C15 TiBe₂ | r²SCAN | unit cell volume: 265.9 Å³ | number of atoms in the cell: 24
hexagonal ScPd₆Pb₂ (P6̄2m, No. 189) | r²SCAN | cell volume V (9 atoms): 159.0 Å³
trigonal HgMnSeTe (P3m1, No. 156) | MACE-MPA-0 (machine-learned potential) | volume of the conventional unit cell: 126.1 Å³ | number of atoms in the cell: 4
monoclinic C₅H₁₁NO₅ (Cc, No. 9) | r2SCAN+D3(BJ) | conventional cell volume: 707.0 Å³ | number of atoms in the cell: 88
tetragonal SmBi₂O₄Cl (P4/mmm, No. 123) | HSE06 | unit-cell volume (8 atoms): 136.9 Å³
orthorhombic Sc₄Nb₄Bi₃As (Amm2, No. 38) | r²SCAN | volume of the unit cell (24 atoms): 512.6 Å³ | volume per atom: 21.36 Å³
hexagonal ThHfPd₆ (P6₃/mmc, No. 194) | MACE-MPA-0 (machine-learned potential) | conventional cell volume (Z = 2): 279.4 Å³
rhodochrosite (MnCO₃) | PBE | conventional cell volume (hexagonal axes): 315.2 Å³ | number of atoms in the cell: 30
α-NaFeO2-type KBiSe₂ | PBE | volume of the conventional unit cell (hexagonal axes): 376.4 Å³ | number of formula units Z: 3
In4GeS4 (Pa-3) | r²SCAN | conventional cell volume: 1863 Å³ | number of formula units Z: 8
orthorhombic YAlTe₃ (Ama2, No. 40) | r2SCAN+rVV10 | conventional cell volume (Z = 4): 722.4 Å³
rhombohedral Al₂PAs (R3m, No. 160) | PBE | unit cell volume (hexagonal axes, 12 atoms): 266.0 Å³
MgIn2GeN4 (I-42m) | r²SCAN | unit cell volume: 217.6 Å³ | number of formula units Z: 2
monoclinic CsRbHf₄Zr₄N₁₀ (Pm, No. 6) | r²SCAN | volume of the unit cell: 274.6 Å³ | number of formula units Z: 1 | volume per atom: 13.73 Å³
orthorhombic Sc₂Mg (Cmcm, No. 63) | r2SCAN+SOC | conventional cell volume: 286.3 Å³ | number of atoms in the cell: 12
tetragonal SrNb₂Si₂C (P4/mmm, No. 123) | HSE06 | volume of the conventional unit cell (6 atoms): 106.9 Å³ | volume per atom: 17.82 Å³
rock-salt MnO | HSE06 | conventional cell volume: 86.80 Å³ | number of atoms in the cell: 8
Co4GeSi (P4/mmm) | HSE06 (remark: doubtful) | conventional cell volume: 80.32 Å³ | number of formula units Z: 1
SnC (Fm-3m) | SevenNet-l3i5 (machine-learned potential) | volume of the conventional unit cell: 109.7 Å³ | number of formula units Z: 4
rhombohedral VGaO₃ (R3c, No. 161) | MACE-MPA-0 (machine-learned potential) | unit-cell volume (hexagonal axes): 310.8 Å³ | number of atoms in the cell: 30 | volume per atom: 10.36 Å³
hexagonal CaPtAl (P6̄2m, No. 189) | rSCAN | cell volume V (Z = 3): 177.1 Å³
monoclinic Li₂CaZrSe₄ (C2, No. 5) | r²SCAN | unit cell volume (Z = 4): 720.6 Å³
rhombohedral COSe (R3m, No. 160) | HSE06+D3(BJ) | unit-cell volume (hexagonal axes, 9 atoms): 209.5 Å³ | volume per atom: 23.28 Å³
cubic Sc₂Ir (Fd3̄m, No. 227) | r²SCAN | cell volume V (96 atoms): 1847 Å³
Pb2O(SO4) (C2/m) | r²SCAN | unit cell volume (Z = 4): 503.0 Å³
monoclinic Ru₂NiPt₃Al₆ (Cm, No. 8) | r²SCAN | unit cell volume: 323.7 Å³ | number of atoms in the cell: 24
Mg2AgGaSeS3 (Cm) | PBEsol | volume of the unit cell: 360.3 Å³ | number of formula units Z: 2
orthorhombic In₆PSb₅ (C222, No. 21) | GAM | volume of the unit cell: 869.3 Å³ | number of formula units Z: 2
SnSi2Ge2 (Cm) | PET-OMAD-S (machine-learned potential) | unit cell volume: 471.9 Å³ | number of atoms in the cell: 20 | volume per atom: 23.59 Å³
rhombohedral Ge₂BiSbSe₆ (R3, No. 146) | MACE-MPA-0+D3(BJ) (machine-learned potential) | unit cell volume (hexagonal axes): 811.8 Å³ | number of formula units Z: 3
orthorhombic NbW (Cmme, No. 67) | PBEsol | unit-cell volume: 131.9 Å³ | number of formula units Z: 4
tetragonal ZrPd₂Ge₃ (I4/mmm, No. 139) | PET-OMat-S (machine-learned potential) | unit cell volume: 433.8 Å³ | number of formula units Z: 4